Computed values

Crystal; Symmetry; Case; Theory; Remark; Result; experimental value
hexagonal YInO3; #185; -; r2SCAN; -; "refractive index n⊥ for polarisation normal to c 2.004; nc 2.033"; -
Cm(HF)(BF4)2F; #11; -; r2SCAN; -; "E_above_hull 0.0 meV atom⁻¹; atomisation energy per atom 5.17 eV atom⁻¹; density ρ 4.54 g/cm³; net magnetisation 0.00 μB per formula unit; formation energy E_f calculated with spin–orbit coupling (SOC) -3.210 eV atom⁻¹"; -
film of AgCl(110) (Fm-3m) on B6P(01-12) (R-3m); -; -; r2SCAN+rVV10; -; "work of separation W_sep 1.61 J m⁻²; minimum atom–atom distance between film and substrate 1.83 Å; interface dipole 0.0432 eV"; -
MgLu2B6; #194; -; r2SCAN; -; "density ρ 7.582 g/cm³; mean nearest-neighbor separation 2.082 Å; lattice parameter along the a axis 5.506 Å; c-axis length 7.326 Å"; -
TaCuSi2; P4/nmm; -; r2SCAN; metallic, and in good metals electrons carry most of the heat; "bulk/shear modulus ratio 1.62; longitudinal wave speed cL 6.06 km s⁻¹; shear wave velocity 3.52 km s⁻¹; average acoustic velocity 3.91 km s⁻¹; θD 485 K; minimum lattice thermal conductivity κ_min 1.3 W/m·K"; -
bixbyite Dy2O3; -; boron substitutional on dysprosium, Wyckoff site 8a, x = 0, y = 0, z = 0; DD-RSH-CAM; 4f levels left out; "transition level ε(2-/-) measured from the VBM 6.64 eV; transition level ε(2-/-) measured down from the CBM 0.27 eV"; -
In2(HPO3)3; #176; -; r2SCAN; -; "elastic constant C11 24.9 GPa; elastic constant C12 10.3 GPa; elastic constant C13 11.9 GPa; elastic constant C33 92.9 GPa; elastic constant C44 18.6 GPa"; -
W3CrB4; #1; -; PBEsol; -; density of states N(E) averaged over approximately EF ± 0.4 eV 0.465 states/eV per atom; -
NaSc3Br8; #36; -; r2SCAN+rVV10; -; "mean Bader atomic volume of sodium 9.1 Å³; mean Bader atomic volume of scandium 11.7 Å³; mean Bader atomic volume of bromine 36.4 Å³"; -
hexagonal YbMnO3; #185; -; r2SCAN+U; -; "ab-plane hole mass 5.1 m₀; effective hole mass along the crystallographic c axis 24 m₀"; -
SbP; #2; 2D sheet, 2 layers; r2SCAN+D3(BJ); -; cleavage energy 0.43 J m⁻²; -
C32H20N4; #2; -; r2SCAN+rVV10; -; "E_above_hull 234 meV atom⁻¹; atomisation energy per atom 5.50 eV atom⁻¹; density ρ 1.39 g/cm³"; -
InAlN2; I-42d; -1% uniaxial strain along [001]; revPBE0; -; computed minimum direct energy gap 3.227 eV; Al0.5In0.5N (alloy, wurtzite, P63mc): optical gap = 2.56 eV (film, sputtered on sapphire, degenerate n-type 10^20-10^21 cm-3, Burstein-Moss shifted)
Y2FeSbO7; Imma; -; r2SCAN+U; without LO-TO splitting; highest Γ-point phonon frequency 788 1/cm; -
IrNb3(PO4)6; R3; -; r2SCAN shifted to the HSE06 gap + spin-orbit coupling; -; "computed absorption onset relative to the band gap 0.01 eV; photon energy at which the direct absorption coefficient reaches 10 μm⁻¹ 2.90 eV; α at 589 nm (direct transitions only) 6.4 per μm; ideal solar cell efficiency η (thickness L = 0.5 μm, direct absorption) 22.8 %"; -
VO2F; #1; -; r2SCAN; -; conduction-band effective mass 2.70 m₀; -